compound	space group	system	theory	remark	result
hexagonal K₆Na₃AlSb₄	#194	-	r2SCAN+rVV10 shifted to the HSE06 gap	-	refractive index at 589 nm (across c) 3.66; refractive index at 589 nm (along c) 3.04
orthorhombic Ca₂PF(010) surface	#59	4.2 Å film	HSE12s	-	surface ionization energy 2.7 eV
Mg2Cd3Se5	I-4m2	Cd vacancy, site 4e at 0 0 0.2	r2SCAN+rVV10 with HSE06 band edges	-	unpaired electrons (charge +2) 0.00; unpaired electrons (charge -1) 1; unpaired electrons (charge -2) 0.00
GdCuSi2	Cmcm	gap: HSE06, wavelength: 365, period: 100, width: 30, height: 150	an index that was given by hand	with an index that was given by hand	wire-grid extinction ratio at 365 nm 25.9 dB; wire-grid transmittance at 365 nm 66 %; film's refractive index n at 365 nm 2.09; film's extinction coefficient k at 365 nm 2.63
Fm-3m NbN(100) on Fm-3m CaSe(100)	-	-	r2SCAN+rVV10	-	shortest distance across 2.62 Å; interface dipole 0.512 eV
triclinic Zr₂WN₄	#2	-	hybrid DFT (HSE06)	-	calculated least direct gap 1.07 eV; density 8.09 g/cm³
rhombohedral Sr₂CaPd₉	#166	-	DFT (r2SCAN)	-	plasma frequency 2.87 eV; rms Fermi velocity 2.57 ×10⁵ m/s; resistivity times mean free path 19.3 ×10⁻¹⁶ Ω m²; lowest plasma frequency 2.25 eV; highest plasma frequency 3.13 eV; resistivity times mean free path along best axis 16.3 ×10⁻¹⁶ Ω m²
CaIn2O4	Fd-3m	O vacancy	r2SCAN with HSE06 band edges	further charges may be stable	emission width at 300 K (hole capture at charge +1) 0.52 eV
rhombohedral Ba₆Tc₂ON₆	#148	-	DFT (r2SCAN)	-	plasma frequency 0.71 eV; rms Fermi velocity 1.04 ×10⁵ m/s; resistivity times mean free path 114 ×10⁻¹⁶ Ω m²; lowest plasma frequency 0.61 eV; highest plasma frequency 0.87 eV; resistivity times mean free path along best axis 79.6 ×10⁻¹⁶ Ω m²
orthorhombic HgMg₂ZnSeTe₃	#38	-	hybrid DFT (HSE06)	-	volume 31 Å³ per atom
tetragonal CaNi₂Cu₄	#139	-	DFT (r2SCAN)	-	volume 13 Å³ per atom
ZnSnBi2	Pmmn	-2% uniaxial strain along [001]	DFT (r2SCAN)	-	density of states within about 0.2 eV of the Fermi level 0.447 states/eV per atom; energy relative to the unstrained cell 1.658 meV/atom; uniaxial stress, positive in tension -0.933 GPa
tetragonal Pt₇Al₂Sn	#139	-	DFT (r2SCAN)	-	states at the Fermi level per eV per atom of its element (Pt 5d) 0.33; states at the Fermi level per eV per atom of its element (Al 3p) 0.18; states at the Fermi level per eV per atom of its element (Sn 5s) 0.067; states at the Fermi level per eV per atom of its element (Sn 5p) 0.25
rhombohedral SnSe₂	#166	-	r2SCAN+rVV10	-	elastic constant (C11) 111 GPa; elastic constant (C12) 27.6 GPa; elastic constant (C13) 11.0 GPa; elastic constant (C33) 26.3 GPa; elastic constant (C44) 7.1 GPa; elastic constant (C14) -3.0 GPa
tetragonal Ti₄Ni₁₅Cu	#123	-	DFT (r2SCAN)	-	calculated band gap 0.0 eV
AgZn2Ga8	C2/m	-	DFT (r2SCAN)	-	states at the Fermi level per eV per atom of its element (Ag 4d) 0.054; states at the Fermi level per eV per atom of its element (Zn 3d) 0.008; states at the Fermi level per eV per atom of its element (Ga 4s) 0.072; states at the Fermi level per eV per atom of its element (Ga 4p) 0.26
rhombohedral BiMgO₃	#146	hole carriers	HSE06 + spin-orbit coupling	-	Seebeck coefficient at 300 K (doping 1e+18 per cm³) 694 μV/K; Seebeck coefficient at 300 K (doping 1e+19 per cm³) 496 μV/K; Seebeck coefficient at 300 K (doping 1e+20 per cm³) 297 μV/K; Seebeck coefficient at 300 K (doping 1e+21 per cm³) 105 μV/K
film of GeTe(111) [Fm3̄m] on Sb₂Te₃(0001) [R3̄m]	-	-	r2SCAN+rVV10	-	work of separation 0.477 J/m²; shortest distance across 3.14 Å
tetragonal ZrCrB	#129	-	SevenNet-0 (machine-learned potential)	-	bulk modulus 113 GPa
TiSi2C3	P3m1	-1% uniaxial strain along [0001]	WC	-	calculated band gap 1.2 eV
C4H6N6O5	P21	-	r2SCAN+rVV10	-	electrons per atom (filled shells, N 2p) 2.8; band centre from the valence band top (filled shells, N 2p) -5.82 eV
orthorhombic Y₃Ni₂Ga₉	#71	-	DFT (r2SCAN)	-	shear modulus 63 GPa; Young's modulus 155 GPa
tetragonal ZrMnRu₂	#123	-	DFT (r2SCAN)	-	colour CIELAB (L*) 77; colour CIELAB (a*) 0.00; colour CIELAB (b*) 0.00; colour CIELAB (C*) 0.00
orthorhombic LiGaTeS	#24	-	r2SCAN's bands fitted to HSE06's (with spin-orbit coupling)	-	band gap of the bands used, in HSE06 with spin-orbit coupling 2.84 eV
amorphous Si64Na27P9 oxide	-	-	DFT (r2SCAN)	a learned potential made the glass	static dielectric constant 5.035
rhombohedral Ge₄As₂Te₇(0001) surface	#166	Te-terminated, with As beneath, from the bulk band edges	hybrid DFT (HSE06)	-	surface electron affinity 4.0 eV
hexagonal Hf₂PbC	#194	-	DFT (r2SCAN)	-	volume 18 Å³ per atom
1T-Gd₂CCl₂	#164	-	r2SCAN+rVV10 and HSE06	-	electronic permittivity 6.17; ionic permittivity 32.2; refractive index 2.48; birefringence 0.717; reflectance below the gap 0.181; electronic polarisability 17.0 Å³ per formula unit
ZnTiO3	Cmc21	-1.5% uniaxial strain along [010]	DFT (PBEsol)	-	lowest optical phonon at the zone centre (negative if imaginary) 58.10 cm⁻¹; mean electronic relative permittivity 6.094; long-wavelength refractive index (mean over directions) 2.469
monoclinic Sr₂ScIrO₆	#12	-	hybrid DFT (HSE06)	-	calculated least direct gap 1.09 eV
Ruddlesden-Popper Ba₂ZrO₄(001) surface	#139	-	r2SCAN+rVV10	-	surface energy 0.8 J/m²
rhombohedral YbOCl	#166	-	hybrid DFT (HSE06)	-	calculated layer band gap 4.48 eV